Calculated properties

1. NaMgAs (space group #129): DFT (r2SCAN) static permittivity 15.9
2. MgPdPt2O6 (space group #65), magnesium vacancy defect (Vac_Mg): hybrid DFT (HSE06) transition level above valence band (0/-1) 0.04 eV, transition level below conduction band (0/-1) 2.12 eV, transition level above valence band (-1/-2) 0.41 eV, transition level below conduction band (-1/-2) 1.76 eV